Calculated properties

## RbCr2Cl6 (#162)
r2SCAN+U+rVV10 results
average Bader charge of Rb: 0.89 e
average Bader charge of Cr: 1.55 e
average Bader charge of Cl: -0.67 e

## K3AlBr6 (#36)
r2SCAN+rVV10 results
average Bader charge of K: 0.85 e
average Bader charge of Al: 2.36 e
average Bader charge of Br: -0.82 e

## RbKV2O6 (#15)
r²SCAN results
average Bader charge of Rb: 0.89 e
average Bader charge of K: 0.90 e
average Bader charge of V: 2.24 e
average Bader charge of O: -1.04 e

## PuPO (#63)
r²SCAN results
average Bader charge of Pu: 2.01 e
average Bader charge of P: -0.72 e
average Bader charge of O: -1.28 e

## TlCuSc2S4 (#63)
r²SCAN results
average Bader charge of Tl: 0.65 e
average Bader charge of Cu: 0.48 e
average Bader charge of Sc: 1.87 e
average Bader charge of S: -1.22 e

## YMg7 (Fm-3m)
r²SCAN results
average Bader charge of Y: 0.23 e
average Bader charge of Mg: -0.03 e

## ErCl3 (#12)
r2SCAN+rVV10 results
average Bader charge of Er: 2.12 e
average Bader charge of Cl: -0.71 e

## MgZrPtZn (F-43m)
r²SCAN results
average Bader charge of Mg: 1.59 e
average Bader charge of Zr: 1.55 e
average Bader charge of Pt: -2.47 e
average Bader charge of Zn: -0.68 e